First-principles data

tetragonal TaW7 in P4/mmm was studied in TPSS, where its cell volume equals 127.5 Å³ and its number of formula units Z equals 1.
hexagonal AlIr3Pr2 in P63/mmc was studied in DFT (PBEsol), where its unit cell volume equals 221.8 Å³ and its number of atoms in the cell equals 12.